First-principles data

With r²SCAN+rVV10, we obtain for Si5O(PO4)6 (R-3) a unit cell volume (hexagonal axes, Z = 3) of 1281 Å³.

With MACE-MPA-0 (machine-learned potential), we obtain for AgAsCu2SSe3 (Cm, monoclinic) a unit cell volume of 361.7 Å³, a number of atoms in the cell of 16 and a volume per atom of 22.61 Å³.